Calculated properties

Y<sub>5</sub>P<sub>4</sub>S (space group I4/m) | r²SCAN | L* 63 | CIELAB a* 0.00 | CIELAB b* -1 | CIELAB chroma C* 1
BaW<sub>2</sub>P<sub>2</sub> (space group I4/mmm) | r²SCAN | EFG V<sub>zz</sub> (P) -2.57 ×10²¹ V/m² | asymmetry parameter of the electric field gradient at P 0.00
CaAgSn2 (space group I4/mmm) | r²SCAN | average Bader volume per Ca atom 13.8 Å³ | average Bader volume per Ag atom 23.3 Å³ | average Bader volume per Sn atom 29.7 Å³
Cr<sub>3</sub>CoPd<sub>12</sub> (space group P4/mmm) | r²SCAN | magnetic moment 0.00 Bohr magnetons per atom
Ti<sub>3</sub>NbSn<sub>2</sub> (space group Cmmm) | r²SCAN | ⟨ε<sub>2</sub>^inter⟩ (800–2500 nm) 36
BaSrGa<sub>2</sub>Ge<sub>2</sub> (space group P6<sub>3</sub>/mmc) | r²SCAN | ⟨ε<sub>2</sub>^inter⟩ (800–2500 nm) 15
HfSe2 on HfSSe | HSE06 with r2SCAN's spin-orbit shift | calculated band gap of HfSSe 1.41 eV | calculated band gap of HfSe<sub>2</sub> 1.13 eV
Na3VO3S (space group R3c), electrons | r2SCAN + SOC (remark: The electrons are so heavy that they may hop rather than move in bands, which the calculation assumes) | thermoelectric power at 300 K and a carrier density of 1e+18 cm⁻³ -772 μV K⁻¹ | thermoelectric power at 300 K and a carrier density of 1e+19 cm⁻³ -574 μV K⁻¹ | thermoelectric power at 300 K and a carrier density of 1e+20 cm⁻³ -377 μV K⁻¹ | thermoelectric power at 300 K and a carrier density of 1e+21 cm⁻³ -190 μV K⁻¹
YSi<sub>3</sub>N<sub>5</sub> (space group P2<sub>1</sub>2<sub>1</sub>2<sub>1</sub>) | r²SCAN | c-axis hole mass m<sub>h</sub>,c 2.8 m_e | hole effective mass along the b axis 5.2 m_e | effective hole mass parallel to a 16 m_e
Ca<sub>2</sub>LaPd (space group Cmcm) | r²SCAN | interstitial electron count per f.u. 0.08
Li<sub>2</sub>CuCdF<sub>6</sub> (space group C2/c) | r2SCAN+U | average Li Bader charge 0.91 e | average Cu Bader charge 1.44 e | average Cd Bader charge 1.50 e | average F Bader charge -0.80 e
ScZrO<sub>3</sub> (space group R32) | r²SCAN | volume 12.3 Å³/atom